DFT results

formula; space group; method; result
C14H14F2N2NiO10S2; P-1; r2SCAN+rVV10; "mean Bader basin volume (N) 13.0 Å³; mean Bader basin volume (H) 3.6 Å³; mean Bader basin volume (Ni) 8.9 Å³; mean Bader basin volume (C) 9.7 Å³; mean Bader basin volume (O) 16.4 Å³; mean Bader basin volume (S) 5.7 Å³"
tetragonal NaBaUO4; I4mm, no. 107; r2SCAN+U; "mean Bader basin volume (Na) 10.9 Å³; mean Bader basin volume (Ba) 25.6 Å³; mean Bader basin volume (U) 15.2 Å³; mean Bader basin volume (O) 18.1 Å³"
tetragonal Y5SiSe4; I4/m, no. 87; r²SCAN; "mean Bader basin volume (Y) 16.1 Å³; mean Bader basin volume (Si) 34.3 Å³; mean Bader basin volume (Se) 31.9 Å³"
La12Co6Si; Im-3; r²SCAN; "mean Bader basin volume (La) 27.9 Å³; mean Bader basin volume (Co) 22.3 Å³; mean Bader basin volume (Si) 42.8 Å³"
tetragonal La3ZnAl2; P4/mmm, no. 123; r²SCAN; "mean Bader basin volume (La) 25.5 Å³; mean Bader basin volume (Zn) 26.8 Å³; mean Bader basin volume (Al) 30.2 Å³"
orthorhombic SrMgAg2Ge; Imm2, no. 44; r²SCAN; "mean Bader basin volume (Sr) 20.3 Å³; mean Bader basin volume (Mg) 7.8 Å³; mean Bader basin volume (Ag) 28.5 Å³; mean Bader basin volume (Ge) 30.4 Å³"
Cr4CoIr3; I4/mmm; r²SCAN; "mean Bader basin volume (Cr) 9.8 Å³; mean Bader basin volume (Co) 12.1 Å³; mean Bader basin volume (Ir) 17.9 Å³"
orthorhombic Mn3NiRh4; Pmmm, no. 47; r²SCAN; "mean Bader basin volume (Mn) 10.3 Å³; mean Bader basin volume (Ni) 11.0 Å³; mean Bader basin volume (Rh) 16.1 Å³"
monoclinic CsBeH3; C2/m, no. 12; r²SCAN; "mean Bader basin volume (Cs) 38.2 Å³; mean Bader basin volume (Be) 2.2 Å³; mean Bader basin volume (H) 14.8 Å³"
orthorhombic WNiPt2; Pmmm, no. 47; r²SCAN; "mean Bader basin volume (W) 12.9 Å³; mean Bader basin volume (Ni) 10.7 Å³; mean Bader basin volume (Pt) 16.5 Å³"